Ta2VC3 (I4/mmm, tetragonal) was studied in PET-MAD-S 1.6 (machine-learned potential), where its conventional cell volume (Z = 2) equals 126.2 Å³.
Within PET-OMat-S (machine-learned potential), Cu2GeSSe2 (Cmc21, orthorhombic) is found to have a conventional cell volume (Z = 4) of 504.9 Å³.
Y2AsTe (C2/m, monoclinic) was studied in HSE06, where its conventional cell volume (8 atoms) equals 213.7 Å³.
Within CHGNet 0.3.0 (machine-learned potential), SnSiS2Se2 (C2) is found to have a conventional cell volume of 333.5 Å³ and a number of atoms in the cell of 12.
Within r²SCAN, Co4ZnGa3 (R-3m, rhombohedral) is found to have a conventional cell volume (hexagonal axes, Z = 3) of 274.8 Å³ and a volume per atom of 11.45 Å³.
InGaB2As4 (Amm2, orthorhombic) was studied in HISS, where its conventional cell volume (16 atoms) equals 300.8 Å³.
Within r²SCAN, Zr10AlIn6Sn (P-31m, trigonal) is found to have a conventional cell volume of 399.6 Å³ and a number of atoms in the cell of 18.
Within HSE06, rock-salt LaSb (Fm-3m) is found to have a conventional cell volume (8 atoms) of 278.8 Å³.
ZrGeN2 (R-3m, rhombohedral) was studied in PBE, where its conventional cell volume (hexagonal axes) equals 157.0 Å³ and its number of formula units Z equals 3.
Within PBE, Au2Bi (P63/mmc, hexagonal) is found to have a conventional cell volume (6 atoms) of 134.7 Å³.
Within MACE-MPA-0 (machine-learned potential), Mn3FeCoGe3 (P6322) is found to have a conventional cell volume (16 atoms) of 208.7 Å³.
LiMg2In (Fm-3m, cubic) was studied in r²SCAN, where its conventional cell volume (16 atoms) equals 329.8 Å³.
Within LDA, BePbSTe (R3m, rhombohedral) is found to have a conventional cell volume (hexagonal axes) of 263.2 Å³ and a number of formula units Z of 3.
Within r2SCAN+rVV10, Na4HgAs2 (P63/mmc, hexagonal) is found to have a conventional cell volume (14 atoms) of 388.1 Å³.
Zr3Co2Cu3 (P-62m, hexagonal) was studied in PBEsol, where its conventional cell volume (8 atoms) equals 121.7 Å³.
AlB3P4 (Imm2) was studied in GFN1-xTB (tight binding), where its conventional cell volume (16 atoms) equals 300.8 Å³.
Within r2SCAN+rVV10, AgIrS2 (R-3m, rhombohedral) is found to have a conventional cell volume (hexagonal axes) of 232.3 Å³ and a number of atoms in the cell of 12.
Within r²SCAN, Zr5Al6 (Cmmm, orthorhombic) is found to have a conventional cell volume of 422.0 Å³ and a number of atoms in the cell of 22.
Within SevenNet-l3i5 (machine-learned potential), WTiO4 (Pmma, orthorhombic) (remark: doubtful: it relaxed to a cell whose proportions differ from the given one's by over 8%) is found to have a conventional cell volume of 155.0 Å³, a number of formula units Z of 2 and a volume per atom of 12.92 Å³.
DyCuSb2 (P4/nmm, tetragonal) was studied in r²SCAN, where its conventional cell volume equals 181.6 Å³, its number of formula units Z equals 2 and its volume per atom equals 22.70 Å³.
Within PBE, CuAl4 (I4/mmm, tetragonal) is found to have a conventional cell volume of 152.9 Å³ and a number of formula units Z of 2.
Within r²SCAN, HfV8Mo2W (P3m1) is found to have a conventional cell volume (12 atoms) of 175.4 Å³ and a volume per atom of 14.62 Å³.
NbTiO4 (P21/c) was studied in MACE-MPA-0 (machine-learned potential), where its conventional cell volume (12 atoms) equals 138.7 Å³ and its volume per atom equals 11.56 Å³.
In2AlN3 (Pm, monoclinic) was studied in HISS, where its conventional cell volume equals 160.2 Å³, its number of formula units Z equals 2 and its volume per atom equals 13.35 Å³.
Within SevenNet-l3i5+D3(BJ) (machine-learned potential), GeSi5N8 (I-4) is found to have a conventional cell volume (28 atoms) of 275.7 Å³ and a volume per atom of 9.847 Å³.
Within r2SCAN+rVV10, TlBiSe2 (R3m) is found to have a conventional cell volume (hexagonal axes) of 356.8 Å³ and a number of atoms in the cell of 12.
Mo2C (Pbcn) was studied in PBEsol, where its conventional cell volume equals 146.2 Å³ and its number of atoms in the cell equals 12.
trigonal selenium was studied in PBE+D3 (remark: doubtful: it relaxed to a cell whose proportions differ from the given one's by over 8%), where its conventional cell volume equals 77.87 Å³ and its number of atoms in the cell equals 3.
CdCl2-type nickel(II) chloride (R-3m, rhombohedral) was studied in LDA, where its conventional cell volume (hexagonal axes, 9 atoms) equals 162.7 Å³.
Within PBEsol, calcium magnesium silicide (CaMgSi) (Pnma, orthorhombic) is found to have a conventional cell volume of 267.6 Å³ and a number of atoms in the cell of 12.
Rb2K3F5 (C2/m, monoclinic) was studied in r²SCAN, where its conventional cell volume equals 411.4 Å³ and its number of formula units Z equals 2.
Sr2Pd5Cd5 (P-6m2, hexagonal) was studied in PBE, where its conventional cell volume equals 264.8 Å³ and its number of formula units Z equals 1.